Calculated properties

When AgNi₂Sn in Fm-3m is calculated with r2SCAN, the unit-cell volume is 229.8 Å³, the number of atoms in the cell is 16 and the volume per atom is 14.36 Å³.
When SrMgZnF₆ in P312 is calculated with PBEsol, the unit cell volume is 125.0 Å³, the number of atoms in the cell is 9 and the volume per atom is 13.89 Å³.
When Zn3CdTe4 in P-43m is calculated with PBE+D3, the unit-cell volume is 243.1 Å³ and the number of formula units Z is 1.
When Hf₂TiS₂Se₄ in C2/m is calculated with r2SCAN+D3(BJ), the unit cell volume is 418.3 Å³ and the number of formula units Z is 2.
We ran r2SCAN on MgY₂Te₄ in P-6m2 and found that its unit cell volume (Z = 1) is 282.8 Å³.
We ran PBE on Nd2Rh3Ge5 in Ibam and found that its unit cell volume is 748.0 Å³ and its number of atoms in the cell is 40.
When Na₄FeO₃ in Cc is calculated with r2SCAN, the conventional cell volume (Z = 4) is 473.3 Å³.
We ran r2SCAN+D3(BJ) on ordered NaGaSe₁.₅Te₀.₅ in P3m1 and found that its unit cell volume (16 atoms) is 449.9 Å³.
We ran r2SCAN on BaPdSnSi₂ in I4mm and found that its cell volume V (Z = 2) is 225.2 Å³.
We ran PBEsol on Hf₂Zn₂Sn in Cmmm and found that its volume of the unit cell (10 atoms) is 179.7 Å³ and its volume per atom is 17.97 Å³.
We ran r2SCAN on K2ZrTiO5 in Cmc21 and found that its unit cell volume (36 atoms) is 550.1 Å³.
When ordered LaP₀.₅Sb₀.₅ in P4/mmm is calculated with LDA+U, the unit cell volume is 118.7 Å³ and the number of atoms in the cell is 4.
When Ag2Se in P-3m1 is calculated with vdW-DF-cx (remark: doubtful: it relaxed to a cell whose proportions differ from the given one's by over 8%), the unit cell volume is 59.90 Å³ and the number of formula units Z is 1.
When PbGeO2 in P4/nmm is calculated with vdW-DF-cx, the volume of the unit cell is 140.9 Å³ and the number of formula units Z is 2.
When Y3Sc3AlN7 in R3m is calculated with PBE, the unit cell volume (hexagonal axes, 42 atoms) is 523.0 Å³ and the volume per atom is 12.45 Å³.
When AlGaPBi in Cc is calculated with PET-MAD-S 1.6 (machine-learned potential), the unit cell volume (16 atoms) is 408.3 Å³ and the volume per atom is 25.52 Å³.
We ran r2SCAN on CsK₃Cl₄ in Pm-3m and found that its volume of the conventional unit cell is 276.6 Å³ and its number of formula units Z is 1.
When MgZr₄N₆ in C2/m is calculated with HSE06, the volume of the unit cell (Z = 2) is 280.7 Å³.
When ordered In₀.₅Al₁.₅NP in Cm is calculated with PBEsol, the unit cell volume is 251.8 Å³, the number of atoms in the cell is 16 and the volume per atom is 15.74 Å³.
When MnAlSi in I4mm is calculated with r2SCAN, the volume of the unit cell (6 atoms) is 71.22 Å³.
We ran LDA on AgAuPbO₂ in C2/c (remark: doubtful: it relaxed to a cell whose proportions differ from the given one's by over 8%) and found that its unit cell volume (20 atoms) is 324.4 Å³.
When CaMg₂Mn₂(CN₂)₅ in P-1 is calculated with r2SCAN+rVV10, the unit cell volume (20 atoms) is 231.0 Å³.
When TiBiSe₂ in P-6m2 is calculated with SevenNet-l3i5 (machine-learned potential), the unit cell volume (Z = 1) is 97.77 Å³ and the volume per atom is 24.44 Å³.
We ran r2SCAN on Ce₆Mg₂₃Sb in Fm-3m and found that its cell volume (120 atoms) is 3130 Å³.
When Pb3Zn2SeTe4 in R3m is calculated with r2SCAN, the unit cell volume (hexagonal axes) is 1103 Å³ and the number of atoms in the cell is 30.
When KAlTe2 in P42/m is calculated with HSE06, the unit cell volume is 397.8 Å³ and the number of atoms in the cell is 8.
We ran r2SCAN on Ti2Ga3 in P4/m and found that its cell volume V is 154.8 Å³ and its number of atoms in the cell is 10.
When CsRbAgBi in P2₁/m is calculated with HSE06, the unit cell volume is 343.1 Å³, the number of atoms in the cell is 8 and the volume per atom is 42.89 Å³.
When In₂Al₂N₃Sb in P3m1 is calculated with rev-vdW-DF2, the conventional cell volume is 133.4 Å³ and the number of atoms in the cell is 8.
When AgNaSn2Br6 in R3 is calculated with PBEsol, the unit-cell volume (hexagonal axes, Z = 3) is 935.3 Å³.
We ran PET-OMat-S (machine-learned potential) on YRuPdSi₂ in I-4m2 and found that its unit-cell volume is 167.6 Å³, its number of atoms in the cell is 10 and its volume per atom is 16.76 Å³.
When Ca₄Cu₄SbAs₃ in I4mm is calculated with r2SCAN, the conventional cell volume is 487.5 Å³ and the number of formula units Z is 2.